DFT results

At the HSE level, LiCd<sub>2</sub>MoF<sub>8</sub> [Cmmm] shows a magnitude of the largest Mo magnetic moment within atomic spheres of 1.76 Bohr magnetons.
At the HSE level, CsMn<sub>2</sub>F<sub>6</sub> [Imma] shows a magnitude of the largest Mn magnetic moment within atomic spheres of 4.13 Bohr magnetons and a magnitude of the largest F magnetic moment within atomic spheres of 0.10 Bohr magnetons.
At the HSE level, Li<sub>4</sub>MnTiO<sub>6</sub> [C2] shows a magnitude of the largest Mn magnetic moment within atomic spheres of 2.63 Bohr magnetons.
According to HSE, SrCuH2F8 [P-1] has a magnitude of the largest Cu magnetic moment within atomic spheres of 0.58 Bohr magnetons and a magnitude of the largest F magnetic moment within atomic spheres of 0.16 Bohr magnetons.
At the HSE level, FeGa<sub>2</sub>GeO<sub>6</sub> [C2/c] shows a magnitude of the largest Fe magnetic moment within atomic spheres of 3.46 Bohr magnetons.
At the HSE level, Sr<sub>2</sub>CrF<sub>8</sub> [C2/m] shows a magnitude of the largest Cr magnetic moment within atomic spheres of 1.61 Bohr magnetons.
According to HSE, Cu12As4S13 [I-43m] has a magnitude of the largest Cu magnetic moment within atomic spheres of 0.15 Bohr magnetons.
According to HSE, ordered K<sub>1.5</sub>Na<sub>0.5</sub>F<sub>3</sub> [C2/c] has a magnitude of the largest F magnetic moment within atomic spheres of 0.49 Bohr magnetons.